Calculated properties

* At2 Pb1 (R$\bar{3}$m, rhombohedral), 2D slab, 1 layer: r2SCAN+rVV10 cleavage energy E$_{cl}$ 0.21 J m-2
* Ca2 Cu1 La2 O12 Ti3 (P4/mmm, tetragonal): r2SCAN+U mean net atomic charge of Ca from Bader analysis 1.62 e, mean net atomic charge of La from Bader analysis 2.17 e, mean net atomic charge of Cu from Bader analysis 1.16 e, mean net atomic charge of Ti from Bader analysis 2.35 e, mean net atomic charge of O from Bader analysis -1.32 e
* cubic ZnGa$_{2}$O$_{4}$(100) grown on cubic Th$_{3}$P$_{4}$(100): r2SCAN+rVV10 with HSE06 band edges valence band offset (film relative to the substrate) -3.70 eV, conduction band offset (film relative to the substrate) 0.176 eV
* S1 Zr3 (100) (Cmcm, orthorhombic), terminated by S1 Zr3 over S1 Zr3: r2SCAN directionally averaged tensile surface stress 2.3 N/m